Calculated properties

## Fe2PdMn in P3m1
SevenNet-l3i5 (machine-learned potential) results
remark: not the ground state
cell volume: 47.30 Å³
number of atoms in the cell: 4